Compound; Space group; Method; DOS within ~0.2 eV of EF [states/eV per atom]; Mean magnitude of the group velocity on the Fermi surface [10⁵ m/s]; Electron spin polarization in an energy window around EF [%]; max. atomic spin moment ms [μ_B]
CuIr; Pm-3m, No. 221; revTPSS; 1.214; 3.732; -6.22; 0.634